DFT results

Calculations on orthorhombic Ca-Y-Pt compound Ca5YPt6 in Cmmm with r²SCAN yield a bare Drude plasma energy of 4.44 eV, a smallest principal value of unscreened ħω_p of 4.34 eV, a lowest bulk plasmon energy of 10.67 eV, a plasmonic figure of merit −ε′/ε″ at 633 nm of 1.3, a percentage of solar radiation absorbed by an opaque slab of 32 % and a visible light transmission (VLT) through a 10 nm film of 36 %.
With r²SCAN, we obtain for Sc4Mg3Rh in P4/mmm a bare Drude plasma energy of 3.62 eV, a smallest principal value of unscreened ħω_p of 3.29 eV, a lowest bulk plasmon energy of 11.89 eV, a plasmonic figure of merit −ε′/ε″ at 633 nm of 0.31, a percentage of solar radiation absorbed by an opaque slab of 42 % and a visible light transmission (VLT) through a 10 nm film of 35 %.
Calculations on LaPt2P2 in P4/nmm with r²SCAN yield a bare Drude plasma energy of 3.85 eV, a smallest principal value of unscreened ħω_p of 2.84 eV, a lowest bulk plasmon energy of 16.90 eV, a percentage of solar radiation absorbed by an opaque slab of 50 %, a visible light transmission (VLT) through a 10 nm film of 32 % and a spectral width of the indefinite-permittivity range of 0.00 eV.
Calculations on rhombohedral Ca-Al compound Ca2Al7 in R-3m with r²SCAN yield a bare Drude plasma energy of 4.45 eV, a smallest principal value of unscreened ħω_p of 4.03 eV, a lowest bulk plasmon energy of 13.75 eV, a plasmonic figure of merit −ε′/ε″ at 633 nm of 0.53, a percentage of solar radiation absorbed by an opaque slab of 27 % and a visible light transmission (VLT) through a 10 nm film of 16 %.
With r2SCAN+rVV10, we obtain for monoclinic barium palladium scandium selenide BaPdScSe3 in P21/m a bare Drude plasma energy of 1.69 eV, a smallest principal value of unscreened ħω_p of 0.90 eV, a lowest bulk plasmon energy of 13.31 eV, a percentage of solar radiation absorbed by an opaque slab of 73 %, a visible light transmission (VLT) through a 10 nm film of 60 % and a spectral width of the indefinite-permittivity range of 0.33 eV.
With r2SCAN+rVV10, we obtain for La5SbSe4 in I4/mmm a bare Drude plasma energy of 4.41 eV, a smallest principal value of unscreened ħω_p of 4.13 eV, a lowest bulk plasmon energy of 11.34 eV, a percentage of solar radiation absorbed by an opaque slab of 54 %, a visible light transmission (VLT) through a 10 nm film of 64 % and a spectral width of the indefinite-permittivity range of 0.00 eV.
With r²SCAN, we obtain for tetragonal Nb-Rh-Ir-In compound NbRhIrIn in I-4m2 a bare Drude plasma energy of 2.73 eV, a smallest principal value of unscreened ħω_p of 1.90 eV, a lowest bulk plasmon energy of 13.40 eV, a percentage of solar radiation absorbed by an opaque slab of 45 %, a visible light transmission (VLT) through a 10 nm film of 15 % and a spectral width of the indefinite-permittivity range of 0.00 eV.
Calculations on Zr3NbAl8 in R3m with r²SCAN yield a bare Drude plasma energy of 3.14 eV, a smallest principal value of unscreened ħω_p of 3.08 eV, a lowest bulk plasmon energy of 16.77 eV, a percentage of solar radiation absorbed by an opaque slab of 44 %, a visible light transmission (VLT) through a 10 nm film of 19 % and a spectral width of the indefinite-permittivity range of 0.00 eV.
Calculations on orthorhombic Ta3CAs in Cmcm with r²SCAN yield a bare Drude plasma energy of 4.70 eV, a smallest principal value of unscreened ħω_p of 3.80 eV, a lowest bulk plasmon energy of 22.00 eV, a plasmonic figure of merit −ε′/ε″ at 633 nm of 0.08, a percentage of solar radiation absorbed by an opaque slab of 40 % and a visible light transmission (VLT) through a 10 nm film of 27 %.
With r²SCAN, we obtain for hexagonal Nb-Pd-Ga compound Nb2PdGa3 in P63/mmc a bare Drude plasma energy of 2.98 eV, a smallest principal value of unscreened ħω_p of 2.47 eV, a lowest bulk plasmon energy of 18.29 eV, a percentage of solar radiation absorbed by an opaque slab of 44 %, a visible light transmission (VLT) through a 10 nm film of 20 % and a spectral width of the indefinite-permittivity range of 0.00 eV.
Calculations on monoclinic Ag-Au-In compound Ag4AuIn in C2/m with r²SCAN yield a bare Drude plasma energy of 8.16 eV, a smallest principal value of unscreened ħω_p of 7.83 eV, a plasmonic figure of merit −ε′/ε″ at 633 nm of 2.7, a percentage of solar radiation absorbed by an opaque slab of 17 %, a visible light transmission (VLT) through a 10 nm film of 40 % and a spectral width of the indefinite-permittivity range of 0.00 eV.
Calculations on monoclinic Sr-Ni-Ir compound Sr2Ni2Ir in C2/c with r²SCAN yield a bare Drude plasma energy of 2.68 eV, a smallest principal value of unscreened ħω_p of 2.22 eV, a lowest bulk plasmon energy of 8.54 eV, a percentage of solar radiation absorbed by an opaque slab of 49 %, a visible light transmission (VLT) through a 10 nm film of 33 % and a spectral width of the indefinite-permittivity range of 0.00 eV.
Calculations on monoclinic Ni-Au-Zn compound NiAu2Zn2 in C2/m with r²SCAN yield a bare Drude plasma energy of 6.94 eV, a smallest principal value of unscreened ħω_p of 6.58 eV, a plasmonic figure of merit −ε′/ε″ at 633 nm of 0.36, a percentage of solar radiation absorbed by an opaque slab of 32 %, a visible light transmission (VLT) through a 10 nm film of 23 % and a spectral width of the indefinite-permittivity range of 0.00 eV.
Calculations on cubic Mo-Cr-Ga compound MoCr4Ga in F-43m with r²SCAN yield a bare Drude plasma energy of 4.62 eV, a lowest bulk plasmon energy of 21.21 eV, a percentage of solar radiation absorbed by an opaque slab of 37 %, a visible light transmission (VLT) through a 10 nm film of 10 % and an absorptive part ε2 of the interband dielectric function averaged from 800 to 2500 nm of 38.
With r²SCAN, we obtain for inverse Heusler GaRhMn2 a bare Drude plasma energy of 5.05 eV, a lowest bulk plasmon energy of 14.93 eV, a percentage of solar radiation absorbed by an opaque slab of 47 %, a visible light transmission (VLT) through a 10 nm film of 30 % and an absorptive part ε2 of the interband dielectric function averaged from 800 to 2500 nm of 19.
Calculations on cubic Ti-Rh-Zn compound TiRhZn2 in F-43m with r²SCAN yield a bare Drude plasma energy of 4.10 eV, a lowest bulk plasmon energy of 14.31 eV, a percentage of solar radiation absorbed by an opaque slab of 45 %, a visible light transmission (VLT) through a 10 nm film of 19 % and an absorptive part ε2 of the interband dielectric function averaged from 800 to 2500 nm of 18.